First-principles data

* In2AsP(110) with a La5Si3 overlayer: r2SCAN interface energy -1.27 J/m²